r2SCAN run on YVO4 (I41/amd) finished: yttrium phonon band centre = 182 cm⁻¹, vanadium phonon band centre = 432 cm⁻¹, oxygen phonon band centre = 432 cm⁻¹
r2SCAN run on monoclinic CuZnV2O7 (copper zinc vanadium oxide) (C2) finished: copper phonon band centre = 196 cm⁻¹, zinc phonon band centre = 176 cm⁻¹, vanadium phonon band centre = 410 cm⁻¹, oxygen phonon band centre = 433 cm⁻¹
r²SCAN+U run on monoclinic Ca2AlVO5 (calcium aluminum vanadium oxide) (Cm) finished: calcium phonon band centre = 211 cm⁻¹, aluminum phonon band centre = 479 cm⁻¹, vanadium phonon band centre = 314 cm⁻¹, oxygen phonon band centre = 428 cm⁻¹
r2SCAN run on CuTiF6 (P-1) finished: copper phonon band centre = 209 cm⁻¹, titanium phonon band centre = 357 cm⁻¹, fluorine phonon band centre = 295 cm⁻¹
r²SCAN+rVV10 run on C6H8BKN4 (Cmc21) finished: potassium phonon band centre = 124 cm⁻¹, boron phonon band centre = 762 cm⁻¹, carbon phonon band centre = 838 cm⁻¹, nitrogen phonon band centre = 746 cm⁻¹, hydrogen phonon band centre = 1582 cm⁻¹
r2SCAN run on monoclinic niobium dioxide (P21/c) finished: niobium phonon band centre = 239 cm⁻¹, oxygen phonon band centre = 429 cm⁻¹
r²SCAN+U run on murdochite-type MnNi6O8 finished: nickel phonon band centre = 227 cm⁻¹, manganese phonon band centre = 354 cm⁻¹, oxygen phonon band centre = 447 cm⁻¹
r2SCAN run on L12 CuNi3 finished: nickel phonon band centre = 204 cm⁻¹, copper phonon band centre = 204 cm⁻¹
r²SCAN+rVV10 run on monoclinic magnesium tetrafluoroborate (C2/m) finished: magnesium phonon band centre = 303 cm⁻¹, boron phonon band centre = 904 cm⁻¹, fluorine phonon band centre = 372 cm⁻¹
r²SCAN+rVV10 run on Mg3HgSe4 (P-43m) finished: magnesium phonon band centre = 249 cm⁻¹, mercury phonon band centre = 60 cm⁻¹, selenium phonon band centre = 138 cm⁻¹
r2SCAN run on cubic Dy3Au3Sb4 (dysprosium gold antimonide) (I-43d) finished: dysprosium phonon band centre = 89 cm⁻¹, gold phonon band centre = 89 cm⁻¹, antimony phonon band centre = 122 cm⁻¹
r2SCAN run on hexagonal scandium phosphate (P63mc) finished: scandium phonon band centre = 329 cm⁻¹, phosphorus phonon band centre = 657 cm⁻¹, oxygen phonon band centre = 471 cm⁻¹
r2SCAN run on orthorhombic YCuO3 (yttrium copper oxide) (Pbcm) finished: yttrium phonon band centre = 177 cm⁻¹, copper phonon band centre = 287 cm⁻¹, oxygen phonon band centre = 444 cm⁻¹
r²SCAN+rVV10 run on Li2CdI4 (I-4) finished: lithium phonon band centre = 282 cm⁻¹, cadmium phonon band centre = 95 cm⁻¹, iodine phonon band centre = 68 cm⁻¹
r2SCAN run on triclinic RbLiTeO3·2H2O (P1) finished: rubidium phonon band centre = 68 cm⁻¹, lithium phonon band centre = 428 cm⁻¹, hydrogen phonon band centre = 1677 cm⁻¹, tellurium phonon band centre = 169 cm⁻¹, oxygen phonon band centre = 379 cm⁻¹
r²SCAN+rVV10 run on MnLu2Se4 spinel finished: lutetium phonon band centre = 101 cm⁻¹, manganese phonon band centre = 157 cm⁻¹, selenium phonon band centre = 145 cm⁻¹
r²SCAN+rVV10 run on rhombohedral TlDyS2 (thallium dysprosium sulfide) (R-3m) finished: thallium phonon band centre = 44 cm⁻¹, dysprosium phonon band centre = 107 cm⁻¹, sulfur phonon band centre = 217 cm⁻¹
r2SCAN run on Sr2LaSbO6 (P21/c) finished: strontium phonon band centre = 128 cm⁻¹, lanthanum phonon band centre = 148 cm⁻¹, antimony phonon band centre = 241 cm⁻¹, oxygen phonon band centre = 381 cm⁻¹
r2SCAN run on orthorhombic Cd2ZnS3 (cadmium zinc sulfide) (Imm2) finished: cadmium phonon band centre = 100 cm⁻¹, zinc phonon band centre = 143 cm⁻¹, sulfur phonon band centre = 256 cm⁻¹
r²SCAN+rVV10 run on monoclinic Ge2SiAs3 (C2/m) finished: germanium phonon band centre = 193 cm⁻¹, silicon phonon band centre = 337 cm⁻¹, arsenic phonon band centre = 168 cm⁻¹
r²SCAN+rVV10 run on orthorhombic Cs2PdBi2 intermetallic (Cmcm) finished: cesium phonon band centre = 52 cm⁻¹, palladium phonon band centre = 103 cm⁻¹, bismuth phonon band centre = 72 cm⁻¹
r2SCAN run on NaCaLaH6 (P3) finished: sodium phonon band centre = 136 cm⁻¹, calcium phonon band centre = 184 cm⁻¹, lanthanum phonon band centre = 121 cm⁻¹, hydrogen phonon band centre = 840 cm⁻¹
r2SCAN run on rhombohedral Tl6TeO12 (R-3) finished: centroid of the phonon DOS = 295 cm⁻¹, Debye temperature θD from the average phonon frequency = 566 K, maximum phonon gap = 33 cm⁻¹, E_ZPE = 54.8 meV per atom, specific isochoric heat capacity cv at T = 298 K = 0.251 kJ/(kg K)
r2SCAN run on hexagonal K6MgO4 (potassium magnesium oxide) (P63mc) finished: potassium phonon band centre = 138 cm⁻¹, magnesium phonon band centre = 343 cm⁻¹, oxygen phonon band centre = 287 cm⁻¹
r2SCAN run on Sr2ScSbO6 (P21/c) finished: strontium phonon band centre = 129 cm⁻¹, scandium phonon band centre = 301 cm⁻¹, antimony phonon band centre = 254 cm⁻¹, oxygen phonon band centre = 408 cm⁻¹
r²SCAN+rVV10 run on monoclinic xenon tetrafluoride (P21/c) finished: xenon phonon band centre = 170 cm⁻¹, fluorine phonon band centre = 261 cm⁻¹
r²SCAN+rVV10 run on orthorhombic MgCaBaAsP (Cmc21) finished: barium phonon band centre = 82 cm⁻¹, calcium phonon band centre = 177 cm⁻¹, magnesium phonon band centre = 243 cm⁻¹, arsenic phonon band centre = 140 cm⁻¹, phosphorus phonon band centre = 216 cm⁻¹
r2SCAN run on tetragonal Cu2InAlS4 (copper indium aluminum sulfide) (I-42m) finished: copper phonon band centre = 112 cm⁻¹, indium phonon band centre = 123 cm⁻¹, aluminum phonon band centre = 324 cm⁻¹, sulfur phonon band centre = 274 cm⁻¹
r2SCAN run on monoclinic samarium oxide finished: samarium phonon band centre = 143 cm⁻¹, oxygen phonon band centre = 381 cm⁻¹
r²SCAN+U run on triclinic CaVB2O6 (P-1) finished: calcium phonon band centre = 202 cm⁻¹, vanadium phonon band centre = 317 cm⁻¹, boron phonon band centre = 879 cm⁻¹, oxygen phonon band centre = 501 cm⁻¹
r²SCAN+rVV10 run on monoclinic CuZnO3H3Cl (P21/m) finished: copper phonon band centre = 202 cm⁻¹, zinc phonon band centre = 163 cm⁻¹, oxygen phonon band centre = 453 cm⁻¹, hydrogen phonon band centre = 1655 cm⁻¹, chlorine phonon band centre = 142 cm⁻¹
r²SCAN+rVV10 run on monoclinic SrZnSb (strontium zinc antimonide) (C2/m) finished: strontium phonon band centre = 110 cm⁻¹, zinc phonon band centre = 122 cm⁻¹, antimony phonon band centre = 106 cm⁻¹